First-principles data

Within r²SCAN, Ca2Cu2Si [C2/c, no. 15] is found to have a unit cell volume (20 atoms) of 390.2 Å³ and a volume per atom of 19.51 Å³.
Within r2SCAN+rVV10, Ag2IBr [Pmmm, no. 47] is found to have a volume of the conventional unit cell (12 atoms) of 309.2 Å³.
MgNi2Ga [P4/mmm, no. 123] was studied in vdW-DF-cx, where its volume of the unit cell equals 51.18 Å³ and its number of atoms in the cell equals 4.
NbTaS3Se [Pm] was studied in PBE+D3(BJ), where its volume of the conventional unit cell equals 234.1 Å³ and its number of atoms in the cell equals 12.